{"compound": "tetragonal KPb2Br5", "space_group": "I4/mcm, tetragonal", "method": "r²SCAN+rVV10", "vibrational free energy F_vib at T = 50 K [meV atom⁻¹]": 13, "vibrational free energy F_vib at T = 100 K [meV atom⁻¹]": 3, "vibrational free energy F_vib at T = 200 K [meV atom⁻¹]": -32, "vibrational free energy F_vib at T = 298 K [meV atom⁻¹]": -80, "vibrational free energy F_vib at T = 600 K [meV atom⁻¹]": -270, "vibrational free energy F_vib at T = 1000 K [meV atom⁻¹]": -582}
{"compound": "spinel sodium molybdate", "method": "r²SCAN", "vibrational free energy F_vib at T = 50 K [meV atom⁻¹]": 64, "vibrational free energy F_vib at T = 100 K [meV atom⁻¹]": 63, "vibrational free energy F_vib at T = 200 K [meV atom⁻¹]": 52, "vibrational free energy F_vib at T = 298 K [meV atom⁻¹]": 33, "vibrational free energy F_vib at T = 600 K [meV atom⁻¹]": -61, "vibrational free energy F_vib at T = 1000 K [meV atom⁻¹]": -241}
{"compound": "L-Mg2NF", "method": "r²SCAN", "vibrational free energy F_vib at T = 50 K [meV atom⁻¹]": 66, "vibrational free energy F_vib at T = 100 K [meV atom⁻¹]": 65, "vibrational free energy F_vib at T = 200 K [meV atom⁻¹]": 58, "vibrational free energy F_vib at T = 298 K [meV atom⁻¹]": 44, "vibrational free energy F_vib at T = 600 K [meV atom⁻¹]": -36, "vibrational free energy F_vib at T = 1000 K [meV atom⁻¹]": -199}
{"compound": "hexagonal RbPbIO6", "space_group": "P6322, hexagonal", "method": "r²SCAN", "vibrational free energy F_vib at T = 50 K [meV atom⁻¹]": 63, "vibrational free energy F_vib at T = 100 K [meV atom⁻¹]": 59, "vibrational free energy F_vib at T = 200 K [meV atom⁻¹]": 46, "vibrational free energy F_vib at T = 298 K [meV atom⁻¹]": 25, "vibrational free energy F_vib at T = 600 K [meV atom⁻¹]": -75, "vibrational free energy F_vib at T = 1000 K [meV atom⁻¹]": -264}
{"compound": "trigonal CuScS2", "space_group": "P3m1, trigonal", "method": "r²SCAN", "vibrational free energy F_vib at T = 50 K [meV atom⁻¹]": 39, "vibrational free energy F_vib at T = 100 K [meV atom⁻¹]": 36, "vibrational free energy F_vib at T = 200 K [meV atom⁻¹]": 21, "vibrational free energy F_vib at T = 298 K [meV atom⁻¹]": -5, "vibrational free energy F_vib at T = 600 K [meV atom⁻¹]": -123, "vibrational free energy F_vib at T = 1000 K [meV atom⁻¹]": -340}
{"compound": "BaSrCaSeO6", "space_group": "F-43m", "method": "r²SCAN", "vibrational free energy F_vib at T = 50 K [meV atom⁻¹]": 61, "vibrational free energy F_vib at T = 100 K [meV atom⁻¹]": 59, "vibrational free energy F_vib at T = 200 K [meV atom⁻¹]": 47, "vibrational free energy F_vib at T = 298 K [meV atom⁻¹]": 28, "vibrational free energy F_vib at T = 600 K [meV atom⁻¹]": -68, "vibrational free energy F_vib at T = 1000 K [meV atom⁻¹]": -252}
{"compound": "tetragonal Sc2IrO6", "space_group": "P42/mnm, tetragonal", "method": "r²SCAN", "vibrational free energy F_vib at T = 50 K [meV atom⁻¹]": 69, "vibrational free energy F_vib at T = 100 K [meV atom⁻¹]": 68, "vibrational free energy F_vib at T = 200 K [meV atom⁻¹]": 61, "vibrational free energy F_vib at T = 298 K [meV atom⁻¹]": 46, "vibrational free energy F_vib at T = 600 K [meV atom⁻¹]": -34, "vibrational free energy F_vib at T = 1000 K [meV atom⁻¹]": -196}
{"compound": "cubic SrCaAuSb", "space_group": "F-43m, cubic", "method": "r²SCAN+rVV10", "vibrational free energy F_vib at T = 50 K [meV atom⁻¹]": 15, "vibrational free energy F_vib at T = 100 K [meV atom⁻¹]": 6, "vibrational free energy F_vib at T = 200 K [meV atom⁻¹]": -27, "vibrational free energy F_vib at T = 298 K [meV atom⁻¹]": -72, "vibrational free energy F_vib at T = 600 K [meV atom⁻¹]": -255, "vibrational free energy F_vib at T = 1000 K [meV atom⁻¹]": -557}